Calculated properties

LiLaTe2 (R-3m, no. 166); PBEsol; unit-cell volume (hexagonal axes, 12 atoms): 363.5 Å³; volume per atom: 30.29 Å³
V6GaNi (Pm-3, no. 200); MACE-MPA-0 (machine-learned potential); unit cell volume (8 atoms): 104.9 Å³; volume per atom: 13.11 Å³
Th3As2N2 (R-3m); r2SCAN; volume of the unit cell (hexagonal axes, 21 atoms): 474.4 Å³
Cd2AsI (P3m1, no. 156); PBE+D3(BJ); unit cell volume (4 atoms): 132.6 Å³; volume per atom: 33.16 Å³
Sr2Al2O5 (Ima2, no. 46); r2SCAN; volume of the unit cell: 447.1 Å³; number of atoms in the cell: 36
PdSe (R-3m, no. 166); r2SCAN; unit-cell volume (hexagonal axes): 238.3 Å³; number of atoms in the cell: 12
SiO2 (I4/mcm, no. 140); r2SCAN0; cell volume: 152.0 Å³; number of formula units Z: 4
K2Se5 (Cmcm, no. 63); r2SCAN+rVV10; unit cell volume (28 atoms): 784.8 Å³
SrCo3O4 (Pm-3m, no. 221); PBE; unit cell volume: 94.15 Å³; number of atoms in the cell: 8
BiRuLa2O6 (R3, no. 146); vdW-DF-C09 (remark: doubtful: it relaxed to a cell whose proportions differ from the given one's by over 8%); unit-cell volume (hexagonal axes): 432.3 Å³; number of atoms in the cell: 30
TlIn3H4O4 (P1, no. 1); HSE06+D3(BJ); volume of the conventional unit cell (Z = 1): 178.4 Å³; volume per atom: 14.87 Å³
Hf4PtZn (Cmmm, no. 65); PBEsol; conventional cell volume (12 atoms): 227.8 Å³
SrLu2O4 (Cmcm, no. 63); r2SCAN; cell volume: 394.2 Å³; number of formula units Z: 4; volume per atom: 14.08 Å³
Ba2SnTiO6 (Pmm2, no. 25); PBE; cell volume V (Z = 1): 140.8 Å³
Ba2SrCaTi4O12 (I4/mmm, no. 139); PBEsol; volume of the unit cell (40 atoms): 485.2 Å³
Ir3Sn (P4/mmm, no. 123); PBEsol; volume of the conventional unit cell: 61.01 Å³; number of atoms in the cell: 4
Mg2AlGa3O8 (R-3m); HSE06; unit cell volume (hexagonal axes, 42 atoms): 424.8 Å³
Ti5GeN4 (P63/mmc, no. 194); r2SCAN; volume of the unit cell (20 atoms): 215.2 Å³
Zn4SO7 (F-43m, no. 216); PET-MAD-S 1.6 (machine-learned potential); unit cell volume (Z = 4): 550.0 Å³; volume per atom: 11.46 Å³
zircon-type ScVO4; vdW-DF-cx; volume of the conventional unit cell: 281.4 Å³; number of formula units Z: 4
RhPt5Sn2 (Pbam, no. 55); r2SCAN; unit-cell volume: 257.1 Å³; number of atoms in the cell: 16; volume per atom: 16.07 Å³
K4CuF6 (I4/mmm); r2SCAN; volume of the unit cell (22 atoms): 368.5 Å³
Zr3SnN (Cmcm, no. 63); r2SCAN; volume of the conventional unit cell (Z = 4): 367.3 Å³
Na3Mn4O8 (C2/m); r2SCAN; unit cell volume (Z = 2): 331.5 Å³
CsFeGaF6 (Imma, no. 74); PBE+U; volume of the unit cell (36 atoms): 593.3 Å³
Ba2AgAuSb2 (Pc); PET-MAD-S 1.6 (machine-learned potential); unit cell volume (Z = 2): 381.1 Å³; volume per atom: 31.76 Å³
Al2S3 (Cc, no. 9); PBEsol; unit cell volume (20 atoms): 424.0 Å³
Fe3Co4PdB8 (P1, no. 1); PBEsol; unit-cell volume: 126.4 Å³; number of formula units Z: 1
CsRbSn2O3 (R-3m, no. 166); r2SCAN; volume of the unit cell (hexagonal axes): 527.1 Å³; number of atoms in the cell: 21; volume per atom: 25.10 Å³
CoNiSi2 (Pmc21, no. 26); PBEsol; unit cell volume: 92.74 Å³; number of atoms in the cell: 8
ScPt2In (Fm-3m); r2SCAN; unit cell volume: 280.6 Å³; number of formula units Z: 4
MnScAlO4 (R3m, no. 160); r2SCAN+U; unit cell volume (hexagonal axes, Z = 3): 234.2 Å³; volume per atom: 11.15 Å³